Computed values

At the r2SCAN level, NbV2Ir3 (P4/mmm) shows a Weiss temperature θW of 160 K.
At the r2SCAN+rVV10 level, non-crystalline Ge2SeS (remark: a learned potential made the glass) shows a ρ of 4.226 g/cm3, an elastic modulus (E) of 33.3 GPa, an average coordination number of 2.99, a mean bond length of 2.413 angstrom and a formation energy relative to the pure elements of -0.144 eV atom⁻¹.
According to r2SCAN+rVV10, Ba2GeBr6 (P21/c) has an unsigned quadrupole coupling constant (QCC) of Ge of 11.1 MHz and a highest NQR transition frequency for Ge of 1.69 MHz.
At the r2SCAN+U level, RbVO(PO4) (P2_12_12_1) shows an electron density-of-states effective mass of 7.0 m_e, a NC (300 K) of 4.7e+20 per cm³, a ΔE to next CB (same spin) of 0.00 eV, a ΔE from CBM to opposite-spin CBM of 0.67 eV, a hole effective mass of 48 m_e and a mh* (DOS) of 16 m_e.